First-principles data

1. Ga (gallium) in Cmcm: DFT (PBEsol) volume of the unit cell 71.57 Å³, number of atoms in the cell 4, volume per atom 17.89 Å³
2. Y2ZrIr3 in P-3m1: DFT (r2SCAN) volume of the conventional unit cell (6 atoms) 115.6 Å³, volume per atom 19.27 Å³
3. Tl4In3GaSe8 in P-42m: PET-OMAD-S (machine-learned potential) cell volume (16 atoms) 427.3 Å³, volume per atom 26.71 Å³
4. C2H12F6N6Ti in C2/m: rVV10 cell volume V (54 atoms) 521.7 Å³